According to r2SCAN+rVV10, Bi2GeO5 (space group Cmc2_1) has a conventional cell volume (32 atoms) of 458.6 Å³ and a volume per atom of 14.33 Å³. According to DFT (PBEsol), the Mo-Au-Zn compound MoAu6Zn (space group P4/mmm) has a volume of the unit cell of 133.2 Å³ and a number of atoms in the cell of 8. According to r2SCAN+rVV10, the Ni-Cu-Sn compound Ni2CuSn (space group P4/mmm) has a unit-cell volume (Z = 1) of 51.18 Å³. At the DFT (PBEsol) level, the Y-Co-Ir-Rh compound Y2Co2IrRh (space group C2/m) (remark: not the ground state) shows a unit cell volume of 191.1 Å³ and a number of formula units Z of 2. At the HISS level, the Cu-Al compound CuAl5 (space group P-62m) shows a unit-cell volume of 92.73 Å³ and a number of atoms in the cell of 6. According to r2SCAN meta-GGA, SrCu4Ag (space group Cmmm) has a cell volume V (Z = 2) of 201.5 Å³. At the r2SCAN meta-GGA level, Sr4Pt4GeP3 (space group P-6m2) shows a conventional cell volume (12 atoms) of 270.0 Å³ and a volume per atom of 22.50 Å³. According to r2SCAN meta-GGA, gadolinium cobalt scandium oxide (Gd7CoSc8O16) (space group R-3m) has a unit-cell volume (hexagonal axes) of 1627 Å³ and a number of atoms in the cell of 96. At the PBE+U level, cadmium manganese vanadium oxide (Cd2MnV2O8) (space group Cmce) shows a volume of the unit cell (52 atoms) of 706.7 Å³ and a volume per atom of 13.59 Å³. At the PET-OMat-S (machine-learned potential) level, Cd4SnS3Te2 (space group R3m) shows a volume of the unit cell (hexagonal axes) of 741.8 Å³ and a number of atoms in the cell of 30. According to PET-OMAD-S (machine-learned potential), Ba3Si2 (space group P43212) has a unit cell volume of 639.1 Å³, a number of atoms in the cell of 20 and a volume per atom of 31.96 Å³. According to r2SCAN+rVV10, potassium sodium mercury fluoride (KNaHg2F6) (space group R3) has a cell volume (hexagonal axes) of 479.4 Å³ and a number of formula units Z of 3.